At the r2SCAN level, Li2BaI4 [I422] shows a unit-cell volume (14 atoms) of 524.9 Å³.
According to MACE-MPA-0 (machine-learned potential), Co4MoTa [No. 187] has a volume of the unit cell (12 atoms) of 149.9 Å³.
At the r2SCAN+rVV10 level, K2TeSe3 [No. 14] shows a volume of the unit cell of 831.6 Å³ and a number of formula units Z of 4.
At the r2SCAN+rVV10 level, MgZnS2 [P21/c] shows a unit-cell volume (16 atoms) of 340.5 Å³ and a volume per atom of 21.28 Å³.
According to Buckingham (force field), TiO2 [No. 137] has a volume of the conventional unit cell (Z = 2) of 57.42 Å³.
According to MACE-MPA-0 (machine-learned potential), IrBaO5 [No. 2] has a volume of the conventional unit cell (14 atoms) of 215.8 Å³ and a volume per atom of 15.41 Å³.
According to PBE+D3, face-centered cubic Au has a conventional cell volume of 68.64 Å³, a number of atoms in the cell of 4 and a volume per atom of 17.16 Å³.
At the HSE06+D3 level, NiAs-type MnTe shows a unit-cell volume (4 atoms) of 93.40 Å³.
According to r2SCAN, ZrCu2Al2 [I4/mmm] has a conventional cell volume of 155.7 Å³, a number of atoms in the cell of 10 and a volume per atom of 15.57 Å³.
According to r2SCAN, InLiCs2F6 [No. 225] has a unit cell volume (40 atoms) of 655.6 Å³.
At the r2SCAN+rVV10 level, PuHgRbS3 [No. 63] shows a volume of the unit cell of 656.4 Å³, a number of formula units Z of 4 and a volume per atom of 27.35 Å³.
At the PET-OMat-S (machine-learned potential) level, face-centered cubic Ni shows a volume of the conventional unit cell of 43.06 Å³ and a number of atoms in the cell of 4.
At the PBEsol level, PoGa2S4 [I4/m] shows a unit cell volume (Z = 2) of 327.3 Å³.
According to PBE, La2Si3N4O3 [P-421m] has a unit cell volume of 316.5 Å³ and a number of atoms in the cell of 24.
At the SCAN level, YAuGa [P63/mmc] shows a unit-cell volume of 122.6 Å³, a number of atoms in the cell of 6 and a volume per atom of 20.43 Å³.
At the PBEsol level, HfPd5 [No. 65] shows a cell volume V (12 atoms) of 182.1 Å³.